zircon-type ScPO4 (I41/amd), O vacancy by r2SCAN with HSE06 band edges → no-phonon line energy for electron trapping by the defect in charge state +2 3.56 eV
SnTiGeO6 (P-31c) by r2SCAN meta-GGA → bulk elastic modulus 224 GPa